Simulation summary

| crystal | space group | theory | formation enthalpy [eV atom⁻¹] |
|---|---|---|---|
| BaInAlGe2 | P3m1 | DFT-PBEsol | -0.4 |